{"compound": "Rb₂Li₂MgZnSe₄", "space_group": "C222, no. 21", "method": "r2SCAN", "lowest zone-center optical phonon frequency (negative if imaginary) [1/cm]": 58.22, "direction-averaged optical dielectric constant": 4.192, "zero-frequency electronic refractive index (directional average)": 2.047}
{"compound": "MgBeSn2P2As2", "space_group": "P1", "system": "+3% biaxial strain in the (001) plane", "method": "PET-OMat-S (machine-learned potential)", "lowest zone-center optical phonon frequency (negative if imaginary) [1/cm]": 78.88}
{"compound": "SrCaPt₂Ga", "space_group": "Imm2, no. 44", "method": "HSE06", "lowest zone-center optical phonon frequency (negative if imaginary) [1/cm]": 85.23}
{"compound": "HfPd₃", "space_group": "Pm3̄m, no. 221", "method": "HSE06", "lowest zone-center optical phonon frequency (negative if imaginary) [1/cm]": 106.0}
{"compound": "RbK₃N₄F₂", "space_group": "Cm, no. 8", "system": "at a pressure of 10 GPa", "method": "PBEsol", "lowest zone-center optical phonon frequency (negative if imaginary) [1/cm]": 80.41}
{"compound": "Sc₂CuIn₃", "space_group": "P3m1, no. 156", "method": "PET-OMAD-S (machine-learned potential)", "lowest zone-center optical phonon frequency (negative if imaginary) [1/cm]": 83.53}
{"compound": "Ca₅VO₆", "space_group": "C2/m, no. 12", "system": "-2% uniaxial deformation along [010]", "method": "r2SCAN", "remark": "not the ground state", "lowest zone-center optical phonon frequency (negative if imaginary) [1/cm]": 186.0}
{"compound": "Sn₃InO", "space_group": "Pm3̄m, no. 221", "method": "HSE06", "lowest zone-center optical phonon frequency (negative if imaginary) [1/cm]": -217.0}
{"compound": "CsRbSn₂O₃", "space_group": "R3̄m, no. 166", "system": "(101̄0) biaxial strain, ε = -1.6%", "method": "PBEsol", "lowest zone-center optical phonon frequency (negative if imaginary) [1/cm]": 41.10}
{"compound": "Lu₂Si₂O₇", "space_group": "Fd3̄m, no. 227", "method": "MACE-MPA-0 (machine-learned potential)", "lowest zone-center optical phonon frequency (negative if imaginary) [1/cm]": 33.13}
{"compound": "BaPtTe", "space_group": "I4₁md, no. 109", "method": "PBEsol", "lowest zone-center optical phonon frequency (negative if imaginary) [1/cm]": 36.38}
{"compound": "AuPO₄", "space_group": "C2/c, no. 15", "method": "r2SCAN", "lowest zone-center optical phonon frequency (negative if imaginary) [1/cm]": 97.72, "orientation-averaged phonon thermal conductivity at 300 K [W/mK]": 12.53, "Tr(κ_L)/3 at 300 K with zero isotopic mass variance [W/mK]": 12.54}
{"compound": "AgHSe", "space_group": "Aem2, no. 39", "method": "HSE06+D3(BJ)", "remark": "doubtful: it relaxed to a cell whose proportions differ from the given one's by over 8%", "lowest zone-center optical phonon frequency (negative if imaginary) [1/cm]": 42.37}
{"compound": "SnZrCl6", "space_group": "R-3", "system": "+0.8% uniaxial strain along [0001]", "method": "SOGGA", "lowest zone-center optical phonon frequency (negative if imaginary) [1/cm]": 52.61}
{"compound": "ScInS₂", "space_group": "P6₃/mmc, no. 194", "system": "(0001) biaxial strain, ε = -1.5%", "method": "PET-OMAD-S (machine-learned potential)", "lowest zone-center optical phonon frequency (negative if imaginary) [1/cm]": 39.20}
{"compound": "W₂GaC", "space_group": "P6₃/mmc, no. 194", "system": "at a pressure of 4.5 GPa", "method": "HSE06", "lowest zone-center optical phonon frequency (negative if imaginary) [1/cm]": 61.35}
{"compound": "PdNiAgSn", "space_group": "I4̄m2, no. 119", "method": "SevenNet-0 (machine-learned potential)", "remark": "doubtful: it relaxed to a cell whose proportions differ from the given one's by over 8%", "lowest zone-center optical phonon frequency (negative if imaginary) [1/cm]": 84.05}
{"compound": "ordered Sn₀.₁₂₅Ge₀.₁₂₅Si₀.₇₅", "space_group": "P3m1, no. 156", "method": "PET-MAD-S 1.6 (machine-learned potential)", "lowest zone-center optical phonon frequency (negative if imaginary) [1/cm]": 56.50}
{"compound": "Ba₄MgTe₅", "space_group": "R3̄m, no. 166", "method": "PBEsol", "lowest zone-center optical phonon frequency (negative if imaginary) [1/cm]": 33.84}
{"compound": "NiAgCu₃", "space_group": "R3m, no. 160", "method": "MACE-MPA-0 (machine-learned potential)", "lowest zone-center optical phonon frequency (negative if imaginary) [1/cm]": 54.98}
{"compound": "PH4Br", "space_group": "P4/nmm", "system": "+4.5% shear strain between [100] and [001]", "method": "LDA", "lowest zone-center optical phonon frequency (negative if imaginary) [1/cm]": 58.67}
{"compound": "KAg2PTe4", "space_group": "I-42m", "method": "PET-OMat-S+D3(BJ) (machine-learned potential)", "remark": "doubtful: it relaxed to a cell whose proportions differ from the given one's by over 8%", "lowest zone-center optical phonon frequency (negative if imaginary) [1/cm]": -38.46}
{"compound": "ZrSSe", "space_group": "P21/m", "system": "+0.75% biaxial strain in the (100) plane", "method": "optPBE-vdW", "lowest zone-center optical phonon frequency (negative if imaginary) [1/cm]": 61.30}
{"compound": "Y₃Ru₂Au", "space_group": "P4/mmm, no. 123", "system": "+3% [100] uniaxial strain, lateral dimensions fixed", "method": "HSE06", "lowest zone-center optical phonon frequency (negative if imaginary) [1/cm]": 61.42}
{"compound": "GdCuO₂", "space_group": "P6₃/mmc, no. 194", "system": "-3% equibiaxial strain in (0001), other strain components zero", "method": "HSE06", "lowest zone-center optical phonon frequency (negative if imaginary) [1/cm]": 22.50}
{"compound": "Nb4TiN5", "space_group": "Amm2", "method": "PBEsol", "lowest zone-center optical phonon frequency (negative if imaginary) [1/cm]": 200.6, "electron-phonon mass enhancement parameter λ": 0.208, "electron MFP at 300 K [nm]": 7.824}
{"compound": "BaNi₃", "space_group": "R3̄m, no. 166", "system": "-2% uniaxial deformation along [0001]", "method": "PET-OMat-S (machine-learned potential)", "lowest zone-center optical phonon frequency (negative if imaginary) [1/cm]": 50.25}
{"compound": "Sn₂HfO₄", "space_group": "P4₂/mbc, no. 135", "method": "r2SCAN", "lowest zone-center optical phonon frequency (negative if imaginary) [1/cm]": 51.23, "direction-averaged optical dielectric constant": 4.945, "zero-frequency electronic refractive index (directional average)": 2.224, "birefringence (n_e − n_o)": 0.081}
{"compound": "MgNi₂Al", "space_group": "Fm3̄m, no. 225", "method": "PBEsol", "lowest zone-center optical phonon frequency (negative if imaginary) [1/cm]": 163.7}
{"compound": "TiSi", "space_group": "P4/mmm, no. 123", "system": "same cell size and shape as TiAl", "method": "r2SCAN", "lowest zone-center optical phonon frequency (negative if imaginary) [1/cm]": 158.5}
{"compound": "K₄GaBr₅", "space_group": "I4, no. 79", "method": "PBEsol", "lowest zone-center optical phonon frequency (negative if imaginary) [1/cm]": 36.69, "direction-averaged optical dielectric constant": 3.130, "zero-frequency electronic refractive index (directional average)": 1.769, "birefringence (n_e − n_o)": 0.027}
{"compound": "anatase HfO₂", "space_group": "I4₁/amd, no. 141", "system": "-2% uniaxial deformation along [001]", "observed": "unstrained HfO2 (phase not stated): thermal conductivity 1.14 W/(m K) (298 to 698 K), thermal conductivity 1.7 W/(m K)", "method": "r2SCAN", "lowest zone-center optical phonon frequency (negative if imaginary) [1/cm]": 120.3, "orientation-averaged phonon thermal conductivity at 300 K [W/mK]": 20.02, "phonon thermal conductivity κ_ph in the plane normal to c at 300 K [W/mK]": 24.55, "c-axis lattice thermal conductivity at 300 K [W/mK]": 10.96, "Tr(κ_L)/3 at 300 K with zero isotopic mass variance [W/mK]": 20.12}